| formula | method | work of separation [J/m²] | shortest distance across [Å] | contact potential [eV] |
|---|---|---|---|---|
| Mg(0001) on top of WN(0001) | r2SCAN+rVV10 | 4.01 | 2.07 | -3.27 |